When EuF2 (Fm-3m) is calculated with DFT (r2SCAN), the free path beyond which half of the heat is carried at 300 K by the Boltzmann equation in r2SCAN is 28.2 nm and the share of the heat-carrying phonons' scattering that is by four-phonon collisions at 300 K by the Boltzmann equation in r2SCAN is 7.9 %. We ran r²SCAN+rVV10 on K3Ta2S11 (C2/c, monoclinic) and found that its mean Bader basin volume (K) is 21.5 Å³, its mean Bader basin volume (Ta) is 12.1 Å³ and its mean Bader basin volume (S) is 28.9 Å³. When Li on Cd's site in CdPdF6 (R-3) is calculated with r²SCAN with HSE06 band edges (remark: further charges may be stable), the unpaired electrons (charge 0) is 1 and the unpaired electrons (charge -1) is 0.00. We ran hybrid DFT (HSE06) on NiIrSbO6 (P42nm, tetragonal) and found that its electronic permittivity is 6.75, its refractive index is 2.60, its birefringence is 0.140, its reflectance below the gap is 0.197 and its electronic polarisability is 15.3 Å³ per formula unit. We ran DFT (r2SCAN) on AgAu7Al2 (I4/mmm, tetragonal) and found that its mean Bader charge (Ag) is 0.30 e, its mean Bader charge (Au) is -0.64 e and its mean Bader charge (Al) is 2.09 e. We ran DFT (r2SCAN) on Ta2Nb (P-3m1) and found that its states at the Fermi level is 1.19 per eV per atom. When the Ir (001)/scheelite-type PbWO4 (001) interface is calculated with r²SCAN+rVV10 with HSE06 band edges, the electron barrier is 1.88 eV. When mobile electrons in Cs2KAl3F12 (R-3m, rhombohedral) is calculated with r²SCAN + spin-orbit coupling, the Seebeck coefficient at 600 K (doping 1e+18 per cm³) is -494 μV/K, the Seebeck coefficient at 600 K (doping 1e+19 per cm³) is -298 μV/K and the Seebeck coefficient at 600 K (doping 1e+20 per cm³) is -123 μV/K. We ran DFT (r2SCAN) on Zr2NiSi2 (C2/m, monoclinic) and found that its shear modulus is 86.8 GPa, its Young's modulus is 221 GPa, its Poisson ratio is 0.27, its density is 6.17 g/cm³, its hydrostatic bulk modulus is 164 GPa and its universal anisotropy index is 0.40. When inverse spinel NiIn2S4 (Imma, orthorhombic) (absolute temperature 300 K) is calculated with DFT (r2SCAN), the median free path (heat carriers) is 170 nm, the median speed (heat carriers) is 2.9 km/s and the median lifetime (heat carriers) is 47 ps. When Ti4NiSi (P4/mcc) is calculated with DFT (r2SCAN), the absorption of a small sphere in water (400 to 700 nm) is 14 μm²/μm³ and the absorption of a small sphere in water (700 to 1350 nm) is 4.8 μm²/μm³. We ran r²SCAN+DMFT at 600 K with a fixed double counting on MnFe4Al3 (P4/mmm, tetragonal) and found that its magnetic ions' share of the states at the poorer edge of the gap by DMFT, taken as 0 if there is no gap or a wide band sets it is 0.00 %.